BiKRb2 [P6_3/mmc]; r2SCAN+rVV10; mean atomic volume 47.8 Å³ per atom
CuPt-ordered Ga2AsP, V_{As}; r2SCAN with HSE06 band edges (remark: further charges may be stable); unpaired electron count at charge +1 0.00; unpaired electron count at charge 0 1; unpaired electron count at charge -1 0.00; unpaired electron count at charge -2 1; unpaired electron count at charge -3 0.00
Sr4MnN4 [P-1]; DFT-r2SCAN; calculated energy band gap 0.41 eV
TaAg3Te2Se2 [Cmm2], electron transport; HSE06 + spin-orbit coupling; Seebeck coefficient S at T = 600 K and doping concentration 1e+18 cm⁻³ -683 μV K⁻¹; Seebeck coefficient S at T = 600 K and doping concentration 1e+19 cm⁻³ -485 μV K⁻¹; Seebeck coefficient S at T = 600 K and doping concentration 1e+20 cm⁻³ -290 μV K⁻¹; Seebeck coefficient S at T = 600 K and doping concentration 1e+21 cm⁻³ -106 μV K⁻¹
NbZrO4F [P222_1]; DFT-r2SCAN; mean atomic volume 13.3 Å³ per atom
amorphous Co–Nb–Al–Si alloy (58 at.% Co, 18 at.% Nb, 7 at.% Al and 17 at.% Si); DFT-r2SCAN (remark: a learned potential made the glass); material density 7.745 g/cc; CN_avg 12.305; average distance between bonded atoms 2.602 Å; energy of formation -0.164 eV per atom
Ga2PtO5 [C2/m], temperature: 300; Boltzmann equation in the hybrid HSE06; direction-averaged lattice thermal conductivity κ_lat at 300 K from the HSE06 phonon BTE 18.48 W m⁻¹ K⁻¹; smallest eigenvalue of the HSE06 κ_l tensor at 300 K 6.41 W m⁻¹ K⁻¹; ratio of the largest to the smallest principal lattice thermal conductivity at 300 K calculated with the HSE06 hybrid functional 5.3; mean relative phonon linewidth at 300 K (HSE06) 1.1 %; off-diagonal share of the lattice thermal conductivity at 300 K in an HSE06 BTE calculation 1.53 %
SnCo10B3 [Fm-3m]; DFT-r2SCAN; on-site magnetic moment m_Sn -0.03 Bohr magnetons; on-site magnetic moment m_B -0.10 Bohr magnetons
YAlSi [Cmcm], (001) surface, ending in half a plane of Al over YSi; DFT-r2SCAN; directionally averaged tensile surface stress 1.1 N/m
beta-BeO; GW (G0W0@r2SCAN); calculated energy band gap 10.21 eV; vs lab value: BeO (P63mc): band gap 10.6 eV
CdNa2SiSe4 [I-4]; DFT-HSE06; calculated E_g^dir 3.087 eV
CoRuAg16 [C2/m]; MACE-MPA-0 (machine-learned potential); lowest optical phonon frequency at Γ (imaginary shown as negative) 63.25 1/cm
amorphous zinc gallium tin indium oxide (Ga/(Zn+Ga+Sn+In) = 0.23, Sn/(Zn+Ga+Sn+In) = 0.21, In/(Zn+Ga+Sn+In) = 0.07); DFT-r2SCAN (remark: a learned potential made the glass); ε(0) 13.955
Cr3PtN [Pm-3m]; PET-OMat-S (machine-learned potential); maximum zone-centre phonon frequency ω_max of the modelled cell 650.1 1/cm
Ga2PtIrCo2Mn2 [P-4m2]; DFT-r2SCAN; average interband ε₂ between 800 and 2500 nm 18
β-brass (ZnCu); DFT-r2SCAN; F_vib(50 K) 27 meV/atom; F_vib(100 K) 22 meV/atom; F_vib(200 K) 1 meV/atom; F_vib(298 K) -31 meV/atom; F_vib(600 K) -174 meV/atom; F_vib(1000 K) -423 meV/atom
hexagonal Mn3Ge [P6_3/mmc]; RPBE (remark: in its own antiferromagnetic order); magnetic moment per atom 0.00 μB per atom; vs lab value: Mn3Ge (D0_22, I4/mmm): saturation moment per atom 0.23 μB (298 K, composition Mn3.4Ge)
AuAgTa10 [C2/m]; PET-OMat-S (machine-learned potential); mean atomic volume 18.1 Å³ per atom
MgAu2S4O16 [Fdd2]; DFT-r2SCAN; average Bader volume of Mg 4.8 Å³; average Bader volume of Au 19.1 Å³; average Bader volume of S 3.6 Å³; average Bader volume of O 15.3 Å³
Al3CoEr2 [P6_3/mmc]; DFT-r2SCAN; Weiss constant θ without 4f-electron moments -80 K
AuHf4GeC2 [P-6m2]; DFT-PBEsol; isotropic shear modulus μ (Hill approximation) 79.83 GPa; E_Hill 207.1 GPa; elastic tensor component C11 289.6 GPa; elastic tensor component C12 103.2 GPa; elastic tensor component C13 111.3 GPa; elastic tensor component C33 298.5 GPa
CuAg2PO4 [P1]; DFT-r2SCAN; highest phonon frequency ω_max 1095 1/cm; highest zone-center longitudinal optical phonon frequency 1095 1/cm; phonon band centre 354 1/cm; Debye temperature from the first moment of the phonon density of states 680 K; maximum phonon gap 292 1/cm; ZPE 65.9 meV/atom
Fe2YSi3 [Cmcm]; DFT-r2SCAN; antiferromagnetic-to-paramagnetic transition temperature 556 K; mean-field ordering temperature 988 K; T_CW 803 K; bandwidth of spin-wave excitations 668 meV
LaLi2KBr6 [R3]; r2SCAN+rVV10; shortest Li–Br distance 2.67 Å; shortest La–Br distance 2.96 Å; shortest K–Br distance 3.15 Å